First-principles data

AlBeKTe$_{3}$ (space group C2/c, #15), lithium replacing beryllium | r2SCAN+rVV10, against HSE06's band edges | dopant acceptor level above the valence-band top: 0.45 eV | defect's deepest level, from the nearer band edge: 0.45 eV